DFT results

crystal, space group, method, result
Ga₂MgO₄, P4₁22, DFT-r2SCAN, unit cell volume 282.8 Å³; number of atoms in the cell 28
HgCo₃Er₃, Cmcm, DFT-PBE, unit cell volume (Z = 4) 540.7 Å³; volume per atom 19.31 Å³